Calculated properties

[DFT (r2SCAN)] monoclinic LaWN3 (C2/c, no. 15): volume of the conventional unit cell = 662.8 Å³, number of atoms in the cell = 40
[DFT (PBEsol)] NbFeSb (F-43m): volume of the unit cell (Z = 4) = 204.2 Å³
[r²SCAN+rVV10] Bi12Se19 (C2/m): unit-cell volume (62 atoms) = 1795 Å³
[PET-OMat-S (machine-learned potential)] tetragonal SrCu2SiS4 (I-42m, no. 121): unit cell volume = 321.1 Å³, number of formula units Z = 2
[hybrid DFT (HSE06)] trigonal CaNi2InZn2 (P-3m1, no. 164): volume of the unit cell (Z = 1) = 106.9 Å³
[MS-PBEl] YCuS2 (Cm): volume of the conventional unit cell (8 atoms) = 163.9 Å³
[SevenNet-l3i5 (machine-learned potential)] orthorhombic Hf3ZrO8 (Pmm2, no. 25): cell volume V = 136.6 Å³, number of formula units Z = 1
[CHGNet 0.3.0+D3(BJ) (machine-learned potential)] tetragonal Sr2SnZrO6 (P4/mmm, no. 123): volume of the conventional unit cell (Z = 1) = 141.1 Å³